{"compound": "AgB", "space_group": "R-3m, no. 166", "method": "r²SCAN", "remark": "doubtful", "avg. Fermi velocity vF [10⁵ m/s]": 8.874}